First-principles data

calcium orthostannate (Pbam), (100) facet, 8.6 Å thin film
functional: optB88-vdW
surface electron affinity (EA): 3.94 eV

NaAl2O2(PO4) (C2/c)
functional: DFT-HSE06
calculated VBM–CBM gap: 6.43 eV

Tl₃PbZn₂F₉ (P-3m1)
functional: DFT-HSE06
calculated Eg (direct): 4.93 eV
calculated Eg^SOC: 4.67 eV
calculated smallest same-k valence-to-conduction gap with SOC: 4.67 eV

SrIr2Zn3 (Cmcm)
functional: DFT-r2SCAN
EFG tensor eigenvalue Vzz for Sr: -8.40 ×10²¹ V/m²
asymmetry parameter η of the Sr EFG tensor: 0.53
absolute value of the nuclear quadrupole coupling constant of strontium: 62.0 MHz
highest-frequency Sr NQR line: 10.1 MHz